formula  symmetry  functional  remark  ratio of bulk modulus to shear modulus  P-wave velocity V_P [km s⁻¹]  shear wave velocity [km s⁻¹]  mean acoustic wave velocity [km s⁻¹]  θ_D [K]  minimal lattice thermal conductivity (k_min) [W m-1 K-1]
alpha-zinc chloride  -  r²SCAN+rVV10  -  1.77  3.05  1.73  1.93  199  0.44
NiSbSe4  P2/m  r²SCAN+rVV10  metallic, and in good metals electrons carry most of the heat  1.84  3.38  1.90  2.11  221  0.50
NiV9O15  P-1  r²SCAN+U  -  2.53  8.29  4.22  4.73  652  2.0
NiCu6Ga  I4/mmm  r2SCAN meta-GGA  metallic, and in good metals electrons carry most of the heat  3.16  5.07  2.39  2.69  354  1.1